Simulation summary

formula	symmetry	theory	remark	result
FeLaGe	I4₁md, No. 109	r2SCAN meta-GGA	not the ground state	lowest optical phonon at the zone centre (negative if imaginary) -227.7 cm⁻¹
CuAuPt₂	P4/mmm, No. 123	DFT-LDA	doubtful: it includes the strain energy of another functional's geometry	formation energy 0.01 eV/atom